Computed values

Ga₂Ni₉Mn (P4/mmm, no. 123) by DFT-r2SCAN -> absorption cross section per particle volume (C_abs/V) for a small sphere immersed in water, 400 to 700 nm 15 μm²/μm³, absorption cross section per particle volume (C_abs/V) for a small sphere immersed in water, 700 to 1350 nm 3.9 μm²/μm³
CuFeTi₂ (Fm-3m, no. 225) by DFT-r2SCAN -> absorption cross section per particle volume (C_abs/V) for a small sphere immersed in water, 400 to 700 nm 12 μm²/μm³, absorption cross section per particle volume (C_abs/V) for a small sphere immersed in water, 700 to 1350 nm 6.8 μm²/μm³
Zn₃Cu₂Ir₂ (P-1, no. 2) by DFT-r2SCAN -> absorption cross section per particle volume (C_abs/V) for a small sphere immersed in water, 400 to 700 nm 15 μm²/μm³, absorption cross section per particle volume (C_abs/V) for a small sphere immersed in water, 700 to 1350 nm 5.1 μm²/μm³
Ga₂ZnPdSc₄ (R-3m, no. 166) by DFT-r2SCAN -> absorption cross section per particle volume (C_abs/V) for a small sphere immersed in water, 400 to 700 nm 16 μm²/μm³, absorption cross section per particle volume (C_abs/V) for a small sphere immersed in water, 700 to 1350 nm 7.1 μm²/μm³
RuMn₄Ta (F-43m, no. 216) by DFT-r2SCAN -> absorption cross section per particle volume (C_abs/V) for a small sphere immersed in water, 400 to 700 nm 9.0 μm²/μm³, absorption cross section per particle volume (C_abs/V) for a small sphere immersed in water, 700 to 1350 nm 2.9 μm²/μm³
Al₃Au₂Sr (C2/m, no. 12) by DFT-r2SCAN -> absorption cross section per particle volume (C_abs/V) for a small sphere immersed in water, 400 to 700 nm 21 μm²/μm³, absorption cross section per particle volume (C_abs/V) for a small sphere immersed in water, 700 to 1350 nm 4.9 μm²/μm³
Bi₂AuPdBa (P2₁/m, no. 11) by r²SCAN+rVV10 -> absorption cross section per particle volume (C_abs/V) for a small sphere immersed in water, 400 to 700 nm 21 μm²/μm³, absorption cross section per particle volume (C_abs/V) for a small sphere immersed in water, 700 to 1350 nm 7.6 μm²/μm³
NiBaAs (P2₁3, no. 198) by DFT-r2SCAN -> absorption cross section per particle volume (C_abs/V) for a small sphere immersed in water, 400 to 700 nm 21 μm²/μm³, absorption cross section per particle volume (C_abs/V) for a small sphere immersed in water, 700 to 1350 nm 5.9 μm²/μm³
ZnNi₂Ta (P4/mmm, no. 123) by DFT-r2SCAN -> absorption cross section per particle volume (C_abs/V) for a small sphere immersed in water, 400 to 700 nm 19 μm²/μm³, absorption cross section per particle volume (C_abs/V) for a small sphere immersed in water, 700 to 1350 nm 4.7 μm²/μm³